## RhIrO4 in Cmm2, no. 35
DFT-r2SCAN results
unit cell volume (36 atoms): 378.0 Å³

## BaSr2Mg6N6 in P-31m, no. 162
DFT-r2SCAN results
unit cell volume (Z = 1): 222.3 Å³
volume per atom: 14.82 Å³

## Li2MgAg4Zn in C2/m, no. 12
DFT-PBE results
unit cell volume: 266.1 Å³
number of formula units Z: 2

## CsTaSe3 in Pna21, no. 33
r2SCAN+rVV10 results
unit cell volume: 603.8 Å³
number of atoms in the cell: 20

## Ba3CuIn in C2/m
DFT-PBEsol results
unit cell volume (Z = 4): 791.5 Å³

## Mg2ZnTe3O12 in Pbcn, no. 60
DFT-HSE06 results
unit cell volume (Z = 4): 822.2 Å³
volume per atom: 11.42 Å³

## Ca3Al in P-6m2, no. 187
r2SCAN+D3(BJ) results
unit cell volume: 141.2 Å³
number of atoms in the cell: 4

## BaPtSnGe2 in I4mm, no. 107
DFT-r2SCAN results
unit cell volume: 235.1 Å³
number of formula units Z: 2
volume per atom: 23.51 Å³

## lorándite TlAsS2
BLYP results
remark: it relaxed far from the starting structure
unit cell volume: 1172 Å³
number of atoms in the cell: 32

## In2GaAlN4 in Aem2
GFN1-xTB (tight binding) results
unit cell volume: 470.0 Å³
number of formula units Z: 4
volume per atom: 14.69 Å³

## Zr4NbO10 in Immm
SevenNet-l3i5 (machine-learned potential) results
unit cell volume: 338.2 Å³
number of atoms in the cell: 30

## Y2Sc5InN8 in Cmmm, no. 65
PET-OMat-S (machine-learned potential) results
unit cell volume: 402.3 Å³
number of formula units Z: 2

## Mg2Zn2SiGeO8 in Imm2
SevenNet-0 (machine-learned potential) results
unit cell volume: 286.1 Å³
number of formula units Z: 2

## V2AlZn5 in C222, no. 21
DFT-r2SCAN results
unit cell volume: 233.4 Å³
number of formula units Z: 2
volume per atom: 14.59 Å³

## Sc2Fe3Cu in P63/mmc, no. 194
MACE-MPA-0 (machine-learned potential) results
unit cell volume: 174.1 Å³
number of formula units Z: 2
volume per atom: 14.50 Å³

## Nb12AlSn3 in Pmmm, no. 47
DFT-r2SCAN results
unit cell volume (16 atoms): 293.6 Å³

## Li3GaF6 in P21/c
r2SCAN+D4 results
unit cell volume (20 atoms): 189.0 Å³
volume per atom: 9.450 Å³

## Yb4SeS3 in Pm-3m, no. 221
DFT-r2SCAN results
unit cell volume: 178.4 Å³
number of formula units Z: 1

## Mn2VI6 in Pnnm, no. 58
r2SCAN+U+rVV10 results
unit cell volume: 600.5 Å³
number of atoms in the cell: 18

## HgIn4Sb4Te in R3m, no. 160
PET-OMat-S (machine-learned potential) results
unit cell volume (hexagonal axes): 1100 Å³
number of atoms in the cell: 30

## RbTe2O6 in Fd-3m
DFT-r2SCAN results
unit cell volume: 1126 Å³
number of atoms in the cell: 72

## Li2SrMgSb2 in P3m1, no. 156
DFT-r2SCAN results
unit cell volume: 152.0 Å³
number of formula units Z: 1

## Mg3SeS2 in Cmcm, no. 63
WC results
unit cell volume: 453.1 Å³
number of atoms in the cell: 24
volume per atom: 18.88 Å³

## TiAu in P4/mmm, no. 123
DFT-r2SCAN results
unit cell volume: 33.82 Å³
number of atoms in the cell: 2